With r²SCAN+rVV10, we obtain for HgTcO4F [C2/m, No. 12] an energy above hull of 48 meV/atom, a cohesive energy of 4.11 eV/atom, a density of 5.17 g/cm³ and a formation energy with spin-orbit coupling of -1.297 eV/atom.
Calculations on C16H16ClN3O4 [P-1, No. 2] with r²SCAN+rVV10 yield an energy above hull of 282 meV/atom, a cohesive energy of 4.90 eV/atom and a density of 1.52 g/cm³.
With r²SCAN+rVV10, we obtain for C12H8O14Sr2 [P-1, No. 2] an energy above hull of 104 meV/atom, a cohesive energy of 5.48 eV/atom and a density of 2.37 g/cm³.
Calculations on α-LiUO2(AsO4) with r2SCAN meta-GGA yield an energy above hull of 0.0 meV/atom, a cohesive energy of 5.41 eV/atom, a density of 5.48 g/cm³ and a formation energy with spin-orbit coupling of -2.423 eV/atom.
With r2SCAN meta-GGA, we obtain for B8O [Cm, No. 8] an energy above hull of 20 meV/atom, a cohesive energy of 6.38 eV/atom and a density of 2.57 g/cm³.
With r²SCAN+rVV10, we obtain for K2TlSbCl6 [R3, No. 146] an energy above hull of 48 meV/atom, a cohesive energy of 3.07 eV/atom, a density of 3.16 g/cm³ and a formation energy with spin-orbit coupling of -1.562 eV/atom.
Calculations on K2NiCl4 [I4/mmm, No. 139] with r²SCAN+U+rVV10 yield an energy above hull of 10 meV/atom and a density of 2.64 g/cm³.
Calculations on RbAgPuS3 [P21/m, No. 11] with r²SCAN+rVV10 yield an energy above hull of 42 meV/atom, a cohesive energy of 4.20 eV/atom, a density of 5.55 g/cm³ and a formation energy with spin-orbit coupling of -1.384 eV/atom.